Computed values

BEEF-vdW gives BaSrZr2O6 [#160] a unit cell volume (hexagonal axes) of 449.0 Å³, a number of formula units Z of 3 and a volume per atom of 14.97 Å³. PBEsol predicts that Si3SnC2 [#150] has a unit cell volume of 173.8 Å³, a number of formula units Z of 2 and a volume per atom of 14.49 Å³. LDA predicts that rock-salt HgTe has a unit cell volume of 211.5 Å³ and a number of atoms in the cell of 8. HSE06 predicts that Ag2GaBS4 [I-4] has a unit cell volume of 302.2 Å³, a number of formula units Z of 2 and a volume per atom of 18.89 Å³.